With r2SCAN, we obtain for Li5ScO4 in P2/m a computed band gap Eg of 4.47 eV.